With r2SCAN+rVV10, we obtain for delafossite PtCoO2(0001) on orthorhombic Ta3N5(001) a shortest distance across of 2.00 Å and an interface dipole of 1.80 eV. With r2SCAN+rVV10, we obtain for tetragonal TiAl3(001) on orthorhombic Sr2Ta2O7(010) a shortest distance across of 1.95 Å and an interface dipole of 1.09 eV. Calculations on Pnnm CuSe2(010) on P4/nmm LaCuOSe(100) with r2SCAN+rVV10 yield a shortest distance across of 2.39 Å and an interface dipole of 1.14 eV. With r2SCAN+rVV10, we obtain for orthorhombic TiGe2(010) on rhombohedral Ga2O3(0001) a shortest distance across of 2.20 Å and an interface dipole of 0.375 eV. Calculations on Fm-3m Rh(100) on I41/a SrWO4(001) with r2SCAN+rVV10 yield a shortest distance across of 2.04 Å and an interface dipole of 0.867 eV. Calculations on hexagonal Pm(0001) on cubic MgS(100) with r2SCAN+rVV10 yield a shortest distance across of 2.80 Å and an interface dipole of 0.89 eV. With r2SCAN+rVV10, we obtain for tetragonal TiH2(101) on tetragonal ZnGeP2(101) a shortest distance across of 1.88 Å and an interface dipole of -0.316 eV. Calculations on P63/mcm Mn5Ge3(0001) on P63mc InN(0001)A with r2SCAN+rVV10 yield a shortest distance across of 1.93 Å and an interface dipole of -0.683 eV.